First-principles data

1. MnTi3Te6 [#148]: r2SCAN maximum ρλ over the transport axes 252 ×10⁻¹⁶ Ω m², transport spin polarization -40 %
2. B7NP3As3 [#160]: r2SCAN volume per atom 11.7 Å3/atom
3. FePS [#14], at T = 300 K: r2SCAN a-axis phonon thermal conductivity κ_ph 62 W m⁻¹ K⁻¹, phonon thermal conductivity along b 64 W m⁻¹ K⁻¹, κ_L along c 66 W m⁻¹ K⁻¹
4. RbLi2YCl6 [R-3], +3.6% shear strain between [0001] and [1-100]: HSE06 calculated minimum vertical band gap 6.845 eV, strain energy 0.577 meV atom⁻¹, shearing stress 0.173 GPa